In8Co2Mn in Cmmm by r2SCAN, for its lowest face → surface energy γ 0.77 J m⁻², work function 3.82 eV
AuAgBaGeS4 in C2 by r2SCAN+rVV10 → average Bader charge of Ag 0.39 e, average Bader charge of Ba 1.54 e, average Bader charge of Au 0.09 e, average Bader charge of Ge 1.41 e, average Bader charge of S -0.86 e
Cu2RbI3 in Pnma by r2SCAN+rVV10 → energy above the hull (EAH) 5 meV/atom, crystal binding energy relative to isolated atoms 2.94 eV atom⁻¹, theoretical density 5.00 g/cc, formation energy with SOC -0.680 eV atom⁻¹
KTlCuCl3 in Cmcm by r2SCAN + SOC → hole-band spin splitting 0.00 meV, linear spin-splitting coefficient for holes 0.00 eV Å, conduction band spin-splitting energy 0.00 meV, coefficient α of the linear-in-k spin splitting in the conduction band 0.00 eV Å
Ba2Pd4AuSn3 in P-4m2 by r2SCAN → electric field gradient V_zz at Ba 1.52 ×10²¹ V/m², EFG asymmetry parameter η at the Ba site 0.55, Ba quadrupolar coupling magnitude 8.67 MHz, highest nuclear quadrupole resonance frequency of barium 4.55 MHz
PbPt3Ti3Si2 in Imm2 by LAK (remark: doubtful: it includes the strain energy of another functional's geometry) → E_form -0.82 eV atom⁻¹
α-SnS in Pnma by r2SCAN+rVV10 → single-crystal elastic constant C11 33.3 GPa, single-crystal elastic constant C12 28.8 GPa, single-crystal elastic constant C13 14.6 GPa, single-crystal elastic constant C22 79.7 GPa, single-crystal elastic constant C23 25.4 GPa, single-crystal elastic constant C33 84.1 GPa
ReH7C2O5 in P-1 by r2SCAN+rVV10 → single-crystal elastic constant C11 46.4 GPa, single-crystal elastic constant C12 12.8 GPa, single-crystal elastic constant C13 9.7 GPa, single-crystal elastic constant C22 34.2 GPa, single-crystal elastic constant C23 11.9 GPa, single-crystal elastic constant C33 30.2 GPa
HInSe2 in R3m by MACE-MPA-0 (machine-learned potential) → lowest Γ-point phonon frequency excluding acoustic modes (imaginary reported as negative) 85.13 cm-1
ZnNi3Y2Ge4 in P-4m2, at 16 GPa by PBEsol → cell volume per atom 14.4 Å³ per atom
Mg2InSbO6 in R3 by r2SCAN (remark: signs depend on the cell's orientation) → piezoelectric stress coefficient e11 -0.24 C m⁻², piezoelectric stress coefficient e14 0.04 C m⁻², piezoelectric stress coefficient e15 0.14 C m⁻², piezoelectric stress coefficient e22 0.13 C m⁻², piezoelectric stress coefficient e31 -0.30 C m⁻², piezoelectric stress coefficient e33 -0.41 C m⁻²
TiOs on 6H-SiC(0001) by r2SCAN with HSE06 band edges (remark: this method failed its lab check) → Schottky barrier to the conduction band 1.07 eV, Schottky barrier to the valence band 1.84 eV
hexagonal Ta5N6(0001)/fcc Cu(111) junction by r2SCAN+rVV10 → work per unit area to separate the interface into two free surfaces 2.83 J m⁻², shortest distance across the interface 2.70 angstrom, ΔΦ (Ta5N6 relative to Cu) -0.940 eV
TiN, diffusion of interstitial F by r2SCAN → migration energy (E_m) for three-dimensional transport 1.16 eV
PdFeCa2N in P4/mmm by r2SCAN → Re(ε) at 633 nm -0.71, imaginary part of the dielectric function at 633 nm 18
sinoite (Si2ON2) by r2SCAN → E_form -1.83 eV atom⁻¹; vs experiment: formation enthalpy -925 kJ/mol, or -1.917 eV/atom (sinoite, 298.15 K)
ZnHg3STe3 in Amm2 by r2SCAN+SOC → E_form -0.28 eV atom⁻¹
CuLa3GeS7 in P63 by r2SCAN → electron effective mass m* 1.00 m_0
Remeika phase Sn13Rh4Sm3 by r2SCAN → single-crystal elastic constant C11 167 GPa, single-crystal elastic constant C12 56.5 GPa, single-crystal elastic constant C44 43.4 GPa
BiOF in Pbcm by r2SCAN + SOC → hole-band spin splitting 0.00 meV, linear spin-splitting coefficient for holes 0.00 eV Å, conduction band spin-splitting energy 0.00 meV, coefficient α of the linear-in-k spin splitting in the conduction band 0.00 eV Å
Y4RuIr2 in R-3m, 193Ir Mössbauer spectrum by r2SCAN → isomer shift at Ir nuclei with respect to a metallic Ir absorber 2.23 mm/s
Er5C2Br9 in P21/c by r2SCAN+rVV10 → electron occupation of the 5d subshell per erbium atom 1.9, electron occupation of the 2p subshell per carbon atom 3.3, electron occupation of the 4p subshell per bromine atom 5.3, normalized first moment of the occupied Br 4p projected density of states about the VBM -3.73 eV
GaNaK2As2 in Ibam, hole-type charge carriers by HSE06 + SOC → Seebeck coefficient at 600 K and a carrier concentration of 1e+18 cm⁻³ 682 μV/K, Seebeck coefficient at 600 K and a carrier concentration of 1e+19 cm⁻³ 484 μV/K, Seebeck coefficient at 600 K and a carrier concentration of 1e+20 cm⁻³ 292 μV/K, Seebeck coefficient at 600 K and a carrier concentration of 1e+21 cm⁻³ 135 μV/K
Y3Pd5Si in Imma by r2SCAN → calculated energy gap 0.00 eV